chalcopyrite AgAlSe2 was studied in mBEEF, where its volume of the conventional unit cell (16 atoms) equals 397.5 Å³.
MnRhIrAl in F-43m, cubic was studied in r²SCAN, where its volume of the conventional unit cell (16 atoms) equals 218.4 Å³.
Sn2Si5C in I-4 was studied in GGA-PBEsol, where its volume of the conventional unit cell (Z = 2) equals 314.8 Å³.
KNaMg2Si4O10F2 in C2/m was studied in B3LYP, where its volume of the conventional unit cell (40 atoms) equals 500.3 Å³ and its volume per atom equals 12.51 Å³.
Within r²SCAN, CdZn5Se2Te4 in P3m1, trigonal is found to have a volume of the conventional unit cell of 331.8 Å³, a number of formula units Z of 1 and a volume per atom of 27.65 Å³.
Within PET-OMAD-S (machine-learned potential), Li8Si in I4/mmm, tetragonal is found to have a volume of the conventional unit cell (18 atoms) of 309.2 Å³.
YScZr2N4 in R-3m was studied in r²SCAN, where its volume of the conventional unit cell (hexagonal axes, Z = 3) equals 298.3 Å³ and its volume per atom equals 12.43 Å³.
Within r²SCAN, AuCu5In2 in I4/mmm, tetragonal is found to have a volume of the conventional unit cell (Z = 2) of 234.6 Å³ and a volume per atom of 14.66 Å³.
Within r2SCAN+D3(BJ)-ATM, LiBC4As4 in P-43m is found to have a volume of the conventional unit cell of 297.9 Å³ and a number of atoms in the cell of 10.
Within PBE+D3(BJ), W2S3Se in P3m1, trigonal is found to have a volume of the conventional unit cell of 107.8 Å³ and a number of formula units Z of 1.
Within SCAN, Sc6FeSb2 in P-62m is found to have a volume of the conventional unit cell (9 atoms) of 195.0 Å³.
Within optB88-vdW, LaLiH2F2 in R3m, rhombohedral is found to have a volume of the conventional unit cell (hexagonal axes, 18 atoms) of 222.8 Å³ and a volume per atom of 12.38 Å³.
Within GGA-PBE, TiNbCN in R3m, rhombohedral is found to have a volume of the conventional unit cell (hexagonal axes) of 126.1 Å³, a number of atoms in the cell of 12 and a volume per atom of 10.50 Å³.
Within r2SCANh, Ba2GdInTe5 in Cmc21, orthorhombic is found to have a volume of the conventional unit cell (Z = 4) of 1345 Å³.
PtCu4Ag in C2/m, monoclinic was studied in GGA-PBEsol, where its volume of the conventional unit cell (Z = 2) equals 154.9 Å³.
Pb6TeS2Se3 in Cm, monoclinic was studied in GGA-PBE, where its volume of the conventional unit cell equals 744.4 Å³, its number of atoms in the cell equals 24 and its volume per atom equals 31.02 Å³.
Within GGA-PBEsol, ZrNb5Ir2 in P-4m2, tetragonal is found to have a volume of the conventional unit cell (8 atoms) of 136.3 Å³.
Within HSE12s, VPd2 in Immm, orthorhombic is found to have a volume of the conventional unit cell of 83.77 Å³, a number of formula units Z of 2 and a volume per atom of 13.96 Å³.
Within PET-MAD-S 1.6+D3(BJ) (machine-learned potential), Ga5P3Sb2 in R3m, rhombohedral is found to have a volume of the conventional unit cell (hexagonal axes) of 693.9 Å³, a number of formula units Z of 3 and a volume per atom of 23.13 Å³.
Within r²SCAN, TiMn2Co4Sb3 in P3m1, trigonal is found to have a volume of the conventional unit cell of 152.3 Å³, a number of formula units Z of 1 and a volume per atom of 15.23 Å³.
Within r2SCAN+rVV10, Ba2CoZnN in P4/mmm, tetragonal is found to have a volume of the conventional unit cell of 116.2 Å³ and a number of atoms in the cell of 5.
Within GGA-PBEsol, GeSi3O8 in P3, trigonal is found to have a volume of the conventional unit cell (12 atoms) of 195.8 Å³.
Within GGA-PBE, Hf3W3Al2C4 in P-3m1, trigonal is found to have a volume of the conventional unit cell (12 atoms) of 163.3 Å³.
Within HSE12s+SOC, AuAl in P213, cubic is found to have a volume of the conventional unit cell (8 atoms) of 131.4 Å³.
Within r2SCAN+U, MoO3 in I4/m is found to have a volume of the conventional unit cell (32 atoms) of 423.0 Å³.
C13H15ClO7 in P1 was studied in r2SCAN+rVV10, where its volume of the conventional unit cell equals 322.2 Å³, its number of atoms in the cell equals 36 and its volume per atom equals 8.950 Å³.
Within r2SCAN+rVV10, TaVCo in P4/nbm, tetragonal is found to have a volume of the conventional unit cell (24 atoms) of 331.8 Å³ and a volume per atom of 13.82 Å³.
Within r2SCAN+rVV10, K3PmBi2Se6 in C2/m is found to have a volume of the conventional unit cell (24 atoms) of 720.0 Å³.
Mg4Ag4Bi3Sb in I4mm was studied in r²SCAN, where its volume of the conventional unit cell (Z = 2) equals 558.0 Å³.
ZnZr3 in Pmm2, orthorhombic was studied in r²SCAN, where its volume of the conventional unit cell (Z = 1) equals 84.14 Å³.
Within r²SCAN, ScCr2 in P63/mmc, hexagonal is found to have a volume of the conventional unit cell (Z = 4) of 176.8 Å³.
Within MACE-MPA-0 (machine-learned potential), La2Co2B3C in P1, triclinic is found to have a volume of the conventional unit cell (8 atoms) of 114.6 Å³ and a volume per atom of 14.32 Å³.